Within r²SCAN with spin–orbit coupling, Sn₄SrTe₅ in Immm, orthorhombic (remark: The undoped crystal's own electrons and holes change the coefficient by 10 μV/K or more up to 10¹⁸ per cm³ at 600 K and up to 10¹⁹ at 900 K, and the second set's often at heavier doping and lower temperature too. Those values hang on the gap, and on giving electrons and holes the same relaxation time. r2SCAN usually makes a gap too narrow. HSE06 gives these bands a gap of 0.48 eV) is found to have a S_undoped(300 K) of 113 μV K⁻¹, a S_undoped(600 K) of 40 μV K⁻¹ and a S_undoped(900 K) of 4 μV K⁻¹. Ge₂S₃ in Pnma, orthorhombic was studied in r²SCAN with spin–orbit coupling (remark: The undoped crystal's own electrons and holes change the coefficient by 10 μV/K or more up to 10¹⁹ per cm³ at 600 K and up to 10¹⁹ at 900 K, and the second set's often at heavier doping and lower temperature too. Those values, of which some even have their sign reversed, hang on the gap, and on giving electrons and holes the same relaxation time. r2SCAN usually makes a gap too narrow. HSE06 gives these bands a gap of 0.99 eV), where its Sa (undoped, 300 K) equals 524 μV K⁻¹, its Sa (undoped, 600 K) equals 260 μV K⁻¹, its Sa (undoped, 900 K) equals 179 μV K⁻¹, its thermoelectric power of the undoped crystal parallel to the b axis at 300 K equals -597 μV K⁻¹, its thermoelectric power of the undoped crystal parallel to the b axis at 600 K equals -345 μV K⁻¹ and its thermoelectric power of the undoped crystal parallel to the b axis at 900 K equals -246 μV K⁻¹. ordered CuIn₀.₅Al₀.₅S₂ in I4̄2m, tetragonal was studied in r²SCAN with spin–orbit coupling (remark: The undoped crystal's own electrons and holes change the coefficient by 10 μV/K or more up to 10¹⁸ per cm³ at 900 K, and the second set's often at heavier doping and lower temperature too. Those values hang on the gap, and on giving electrons and holes the same relaxation time. r2SCAN usually makes a gap too narrow. HSE06 gives these bands a gap of 1.75 eV), where its S_undoped(600 K) equals -505 μV K⁻¹ and its S_undoped(900 K) equals -340 μV K⁻¹. pyrargyrite silver thioantimonite was studied in r²SCAN with spin–orbit coupling, where its Sa (undoped, 600 K) equals 93 μV K⁻¹, its Sa (undoped, 900 K) equals 137 μV K⁻¹, its intrinsic Seebeck coefficient along the c axis at 600 K equals -456 μV K⁻¹ and its intrinsic Seebeck coefficient along the c axis at 900 K equals -353 μV K⁻¹. Within HSE06 with spin–orbit coupling, As₂SeS₂ in P2₁/c, monoclinic is found to have a S_undoped(900 K) of -395 μV K⁻¹. CaBi2Te4 in R-3m was studied in r²SCAN with spin–orbit coupling (remark: The undoped crystal's own electrons and holes change the coefficient by 10 μV/K or more up to 10¹⁸ per cm³ at 300 K, up to 10¹⁹ at 600 K and up to 10²⁰ at 900 K, and the second set's often at heavier doping and lower temperature too. Those values, of which some even have their sign reversed, hang on the gap, and on giving electrons and holes the same relaxation time. r2SCAN usually makes a gap too narrow. HSE06 gives these bands a gap of 0.16 eV), where its S_undoped(300 K) equals -92 μV K⁻¹, its S_undoped(600 K) equals -64 μV K⁻¹ and its S_undoped(900 K) equals -52 μV K⁻¹. SrPt4As6 in C2/c was studied in r²SCAN with spin–orbit coupling (remark: The undoped crystal's own electrons and holes change the coefficient by 10 μV/K or more up to 10¹⁹ per cm³ at 600 K and up to 10²⁰ at 900 K, and the second set's often at heavier doping and lower temperature too. Those values, of which some even have their sign reversed, hang on the gap, and on giving electrons and holes the same relaxation time. r2SCAN usually makes a gap too narrow. HSE06 gives these bands a gap of 0.49 eV), where its undoped Seebeck coefficient along the third-best conducting direction at 300 K equals 248 μV K⁻¹, its undoped Seebeck coefficient along the third-best conducting direction at 600 K equals 122 μV K⁻¹ and its undoped Seebeck coefficient along the third-best conducting direction at 900 K equals 40 μV K⁻¹. Within HSE06 with spin–orbit coupling, KCuZrSe3 in Cmcm is found to have a S_undoped(600 K) of 133 μV K⁻¹ and a S_undoped(900 K) of 65 μV K⁻¹. Within r²SCAN with spin–orbit coupling, Bi₂Sr₄S in Cmce, orthorhombic (remark: The undoped crystal's own electrons and holes change the coefficient by 10 μV/K or more up to 10¹⁸ per cm³ at 900 K, and the second set's often at heavier doping and lower temperature too. Those values hang on the gap, and on giving electrons and holes the same relaxation time. r2SCAN usually makes a gap too narrow. HSE06 gives these bands a gap of 0.62 eV) is found to have a S_undoped(600 K) of -355 μV K⁻¹ and a S_undoped(900 K) of -260 μV K⁻¹. CaYCuTe3 in P21/m was studied in HSE06 with spin–orbit coupling, where its Seebeck coefficient along the maximum-conductivity direction at zero doping and T = 600 K equals -88 μV K⁻¹, its Seebeck coefficient along the maximum-conductivity direction at zero doping and T = 900 K equals -84 μV K⁻¹, its zero-doping Seebeck coefficient at 600 K in the second most conductive principal direction equals -559 μV K⁻¹, its zero-doping Seebeck coefficient at 900 K in the second most conductive principal direction equals -414 μV K⁻¹, its undoped Seebeck coefficient along the third-best conducting direction at 600 K equals 796 μV K⁻¹ and its undoped Seebeck coefficient along the third-best conducting direction at 900 K equals 633 μV K⁻¹. Cu2CdGeSe2S2 in C2 was studied in HSE06 with spin–orbit coupling, where its Seebeck coefficient along the maximum-conductivity direction at zero doping and T = 600 K equals -533 μV K⁻¹, its Seebeck coefficient along the maximum-conductivity direction at zero doping and T = 900 K equals -380 μV K⁻¹, its zero-doping Seebeck coefficient at 600 K in the second most conductive principal direction equals -604 μV K⁻¹, its zero-doping Seebeck coefficient at 900 K in the second most conductive principal direction equals -382 μV K⁻¹, its undoped Seebeck coefficient along the third-best conducting direction at 600 K equals -741 μV K⁻¹ and its undoped Seebeck coefficient along the third-best conducting direction at 900 K equals -442 μV K⁻¹. Within HSE06 with spin–orbit coupling, Sn₂BeMgAs₄ in I4̄, tetragonal is found to have a Sa (undoped, 600 K) of -486 μV K⁻¹, a Sa (undoped, 900 K) of -312 μV K⁻¹ and an intrinsic Seebeck coefficient along the c axis at 900 K of 2 μV K⁻¹.